DFT results

With r2SCAN+rVV10, we obtain for UInI6 (space group C2/m, no. 12) an exfoliation energy of 13.5 meV/Å², an exfoliation energy of 89 meV/atom, a layer work function of 5.12 eV, a layer net moment of 2.99 μB per formula unit and a layer thickness between outermost nuclei of 4.17 Å.

With r2SCAN+rVV10, we obtain for Bi2Se3 (space group R-3m) an exfoliation energy of 18.2 meV/Å², an exfoliation energy of 54 meV/atom and a layer ionisation energy of 6.20 eV.